formula & space group & case & functional & lowest optical phonon at the zone centre (negative if imaginary) [cm⁻¹] \\
\hline
KIrSe2 & R-3m & - & MACE-MPA-0 (machine-learned potential) & 97.47 \\
2H-NbSe2 & - & under +4.5% shear between [1-100] and [0001] & r2SCAN+D3(BJ) & 15.22 \\